We ran r2SCAN on orthorhombic Sc2Mg3Fe2 [Cmmm] and found that its occupation n_3d per Sc atom is 2.0, its Sc 3d-band center vs. EF (occupied states) is -1.57 eV, its occupation n_3d per Fe atom is 6.8 and its Fe 3d-band center vs. EF (occupied states) is -2.37 eV.
When KSr2LaSe4 [P2/m] is calculated with r²SCAN+rVV10, the occupation n_3p per K atom is 6.0, the K 3p-band center vs. VBM (occupied states) is -12.51 eV, the occupation n_5d per La atom is 1.7, the occupation n_4f per La atom is 0.2, the La 4f-band center vs. VBM (occupied states) is -1.03 eV and the occupation n_4p per Se atom is 5.2.
When Rb2NaGaAs2 [Ibam] is calculated with r²SCAN+rVV10, the occupation n_4p per Rb atom is 6.0, the Rb 4p-band center vs. VBM (occupied states) is -11.98 eV, the occupation n_4s per Ga atom is 1.1, the Ga 4s-band center vs. VBM (occupied states) is -6.15 eV, the occupation n_4p per Ga atom is 1.9 and the occupation n_4s per As atom is 1.6.
We ran r²SCAN+rVV10 on triclinic C2H7O2N3 [P-1] and found that its occupation n_2p per C atom is 2.9, its C 2p-band center vs. VBM (occupied states) is -5.30 eV, its occupation n_1s per H atom is 0.6, its H 1s-band center vs. VBM (occupied states) is -6.03 eV, its occupation n_2p per O atom is 4.6 and its O 2p-band center vs. VBM (occupied states) is -2.76 eV.